DFT results

Calculations on CsSn [#137] (spin-paired calculation) with DFT-r2SCAN yield a calculated Eg (direct) of 1.53 eV.
With r²SCAN+rVV10, we obtain for Co2O2(SO4)·2H2O [#82] a calculated Eg (direct) of 2.23 eV.
Calculations on CsHg2Cl5 [C2/m] with DFT-HSE06 yield a calculated Eg (direct) of 3.80 eV.
With HSE06+D3, we obtain for Ga(NH2)F2 [#44] a calculated Eg (direct) of 6.58 eV, a calculated density of 3.29 g cm⁻³ and a decomposition energy ΔEd (compound minus competing phases) of 22 meV atom⁻¹.
Calculations on Li2ThP2 [P-3m1] with DFT-HSE06 yield a calculated Eg (direct) of 1.95 eV.
With r²SCAN+U, we obtain for PbLa2MnO6 [#146] a calculated Eg (direct) of 0.62 eV.
Calculations on AgCuI2 [#115] with DFT-HSE06 yield a calculated Eg (direct) of 2.43 eV.
Calculations on Cs2Po [#136] with DFT-HSE06 yield a calculated Eg (direct) of 1.75 eV.
With DFT-HSE06, we obtain for Ag2TeS3 [P-1] a calculated Eg (direct) of 1.74 eV.
With DFT-r2SCAN, we obtain for BaBe2B2O6 [#137] a calculated Eg (direct) of 4.46 eV.
With DFT-HSE06, we obtain for ilmenite-type TiSnO3 [R-3] a calculated Eg (direct) of 2.35 eV.
With DFT-HSE06, we obtain for WO3 [Cmcm] a calculated Eg (direct) of 2.83 eV and a bandgap calculated with spin–orbit coupling (SOC) of 2.62 eV. As measured, WO3 (P21/c) has a smallest direct gap of 3.5 eV (direct optical gap, photoelectrochemical) and a band gap of 2.6 eV (n-type).
With DFT-HSE06, we obtain for BaCuCl [#129] a calculated Eg (direct) of 1.85 eV.
Calculations on LiNbO3-type zinc tin trioxide [#161] with r²SCANh yield a calculated Eg (direct) of 3.01 eV, a calculated density of 6.92 g cm⁻³ and a decomposition energy ΔEd (compound minus competing phases) of 32 meV atom⁻¹. Experiment gives ZnSnO3 (R3c) a band gap of 3.4 eV.
Calculations on LiZnPS4 (lithium zinc thiophosphate) [#82] with r²SCANh yield a calculated Eg (direct) of 4.22 eV, a calculated density of 2.58 g cm⁻³ and a decomposition energy ΔEd (compound minus competing phases) of -13 meV atom⁻¹.
Calculations on CsZnPSe4 [I222] with DFT-HSE06 yield a calculated Eg (direct) of 2.86 eV.